{"formula": "Fe₂AlB₂ MAB phase", "case": "strained +3.6% in shear between [100] and [001]", "xc": "SevenNet-l3i5 (machine-learned potential)", "strain energy [meV per atom]": 5.702, "shearing stress (τ) [GPa]": 5.456}
{"formula": "Ge2SiN4", "sg": "Fd-3m", "case": "+1% biaxial strain in the (111) plane", "xc": "DFT-r2SCAN", "strain energy [meV per atom]": 4.021, "average of the two in-plane principal stresses (tension taken as positive) [GPa]": 6.763}
{"formula": "Al₂BP₂As", "sg": "P3m1", "case": "biaxial ε∥ = -0.5%, (10-10) plane", "xc": "DFT-r2SCAN", "strain energy [meV per atom]": 0.655, "average of the two in-plane principal stresses (tension taken as positive) [GPa]": -1.119}
{"formula": "InGa2AlAs4", "sg": "Amm2", "case": "-2% uniaxial strain along [100]", "xc": "PET-OMat-S (machine-learned potential)", "strain energy [meV per atom]": 2.856, "applied uniaxial stress (σ > 0 for tension) [GPa]": -1.840}
{"formula": "Al₂Se₂Te", "sg": "I4₁md", "case": "uniaxial strain ∥ [100]: -3%", "xc": "DFT-PBEsol", "strain energy [meV per atom]": 4.241, "applied uniaxial stress (σ > 0 for tension) [GPa]": -1.650}
{"formula": "ordered Pd₅AuSe₀.₅S₀.₅", "sg": "I4/mmm", "case": "uniaxial strain ∥ [001]: -1%", "xc": "PET-OMat-S (machine-learned potential)", "strain energy [meV per atom]": 0.496, "applied uniaxial stress (σ > 0 for tension) [GPa]": -0.974}
{"formula": "Hf2Nb3MoN6", "sg": "Amm2", "case": "-3% biaxial strain in the (001) plane", "xc": "MACE-MPA-0 (machine-learned potential)", "strain energy [meV per atom]": 33.17, "average of the two in-plane principal stresses (tension taken as positive) [GPa]": -15.86}
{"formula": "β-USi₂", "sg": "P6/mmm", "case": "biaxial ε∥ = +2%, (10-10) plane", "xc": "PET-OMat-S (machine-learned potential)", "strain energy [meV per atom]": 7.316, "average of the two in-plane principal stresses (tension taken as positive) [GPa]": 3.200}
{"formula": "Sr2CaBr6", "sg": "C2/m", "case": "+1.5% uniaxial strain along [001]", "xc": "PBEsol+D3(BJ)", "strain energy [meV per atom]": 0.668, "applied uniaxial stress (σ > 0 for tension) [GPa]": 0.493}
{"formula": "BN", "sg": "P-6m2", "case": "uniaxial strain ∥ [1-100]: +3%", "xc": "GFN1-xTB (tight binding)", "strain energy [meV per atom]": 19.20, "applied uniaxial stress (σ > 0 for tension) [GPa]": 21.91}
{"formula": "Ba₂BiSbO₆", "sg": "C2/m", "case": "uniaxial strain ∥ [100]: +3%", "xc": "BLYP+D3", "strain energy [meV per atom]": 6.198, "applied uniaxial stress (σ > 0 for tension) [GPa]": 3.828}
{"formula": "pseudobrookite-type MgTi₂O₅", "case": "+1.6% equibiaxial strain in (010), other strain components zero", "xc": "DFT-PBEsol", "strain energy [meV per atom]": 6.407, "average of the two in-plane principal stresses (tension taken as positive) [GPa]": 5.911}